First-principles data

Ag2ICl (space group P4/mmm) | GFN1-xTB (tight binding) | unit-cell volume (4 atoms): 102.7 Å³
Ca₅VO₆ (space group C2/m) | r2SCAN+rVV10 | unit-cell volume: 308.6 Å³ | number of formula units Z: 2
Ag₄Al₃ (space group R3) | PET-MAD-S 1.6 (machine-learned potential) | unit-cell volume (hexagonal axes): 346.3 Å³ | number of formula units Z: 3
CoZrH3 (space group Cmcm) | DFT-LDA (remark: doubtful) | unit-cell volume: 148.7 Å³ | number of atoms in the cell: 20 | volume per atom: 7.435 Å³
Sc₃BP₄ (space group R3m) | r²SCAN | unit-cell volume (hexagonal axes, 24 atoms): 528.3 Å³
La2Ti2O7 (space group C2/m) | MACE-MPA-0 (machine-learned potential) | unit-cell volume (22 atoms): 372.7 Å³
CaMgNiF6 (space group P-31c) | r2SCAN+U | unit-cell volume (Z = 2): 226.4 Å³ | volume per atom: 12.58 Å³
SrFeF6 (space group C2/m) | r2SCAN+U | unit-cell volume: 205.6 Å³ | number of atoms in the cell: 16
NaAlO2 (space group P41212) | r²SCAN | unit-cell volume: 198.8 Å³ | number of atoms in the cell: 16
HfTiMo₆ (space group Cmmm) | GGA-PBEsol | unit-cell volume: 252.2 Å³ | number of formula units Z: 2
CoB₂Si₁₂ (space group Imma) | GGA-PBE | unit-cell volume (Z = 4): 904.2 Å³
CsInO2 (space group I-42d) | r2SCAN+rVV10 | unit-cell volume (16 atoms): 328.3 Å³
potassium magnesium phosphate (space group P6₃) | GGA-PBEsol | unit-cell volume: 627.1 Å³ | number of formula units Z: 6
CF4 (space group Cmc21) | SevenNet-0+D3(BJ) (machine-learned potential) | unit-cell volume (Z = 4): 280.7 Å³ | volume per atom: 14.03 Å³
NiBr₃ (space group R3̄) | rev-vdW-DF2 | unit-cell volume (hexagonal axes, 24 atoms): 587.2 Å³
NaMgFeF₆ (space group R3) | r2SCAN+U | unit-cell volume (hexagonal axes, Z = 3): 337.8 Å³
NaCaVF₅ (space group C2/m) | r2SCAN+U | unit-cell volume: 447.7 Å³ | number of formula units Z: 4
LuAgSe₂ (space group I4₁md) | r2SCAN+rVV10 | unit-cell volume (Z = 4): 371.7 Å³
CdZnS₂ (space group P3m1) | GGA-PBEsol | unit-cell volume: 87.30 Å³ | number of formula units Z: 1 | volume per atom: 21.82 Å³
scandium aluminate (space group R3c) | SevenNet-0 (machine-learned potential) | unit-cell volume (hexagonal axes, 30 atoms): 301.8 Å³
rock salt titanium carbide (space group Fm3̄m) | CHGNet 0.3.0 (machine-learned potential) | unit-cell volume: 81.38 Å³ | number of atoms in the cell: 8
Mn₅FeC₃ (space group Cm) | r²SCAN | unit-cell volume: 182.7 Å³ | number of atoms in the cell: 18
InAl₄Sb₃As₂ (space group I4̄m2) | MS1 | unit-cell volume (20 atoms): 564.0 Å³
TaMo₃Ir₈Co₄ (space group Cm) | GGA-PBEsol | unit-cell volume: 429.8 Å³ | number of formula units Z: 2